Calculated properties

- (100)-oriented Pd<sub>3</sub>Ni surface in P4/mmm, terminated by a half-occupied layer of Pd over NiPd: r2SCAN meta-GGA outer atoms move out from slab middle (Pd) -0.10 Å